DFT results

According to hybrid DFT (HSE06), a Ce atom occupying a Zr site in a-Zr<sub>2</sub>Al<sub>2</sub>O<sub>7</sub> (remark: this method failed its lab check; a learned potential made the glass) has a σ of ε(0/-1) − E<sub>VBM</sub> over sites of 0.29 eV.
At the hybrid DFT (HSE06) level, a Zr atom occupying a Ti site in a-TiO<sub>2</sub> (remark: this method failed its lab check; a learned potential made the glass; the carrier often lies away from the defect) shows a σ of ε(0/-1) − E<sub>VBM</sub> over sites of 0.11 eV.